Calculated properties

Crystal & Space group & Theory & Result \\
\hline
CsLi2Sb & Pmmn & PET-MAD-S 1.6 (machine-learned potential) & volume of the unit cell (Z = 2) 256.8 Å³ \\
Li$_2$IrTlH$_6$ & P$\bar{3}$1m, #162 & r2SCAN+rVV10 & volume of the unit cell 132.5 Å³; number of atoms in the cell 10 \\
TlCr$_2$OsO$_8$ & Cmmm, #65 & r2SCAN+U & volume of the unit cell 265.7 Å³; number of atoms in the cell 24; volume per atom 11.07 Å³ \\
MgPdAl$_6$ & P4/mmm, #123 & r2SCAN & volume of the unit cell 148.6 Å³; number of formula units Z 1 \\
NbSn & I4/mmm & optPBE-vdW & volume of the unit cell 184.5 Å³; number of atoms in the cell 8 \\
LaYbInH2 & I4mm & r2SCAN & volume of the unit cell 196.8 Å³; number of formula units Z 2 \\
CeOTe & F-43m & SevenNet-0 (machine-learned potential) & volume of the unit cell 301.6 Å³; number of formula units Z 4 \\
Hg4SSeTe2 & Pm & PBE & volume of the unit cell 262.7 Å³; number of atoms in the cell 8 \\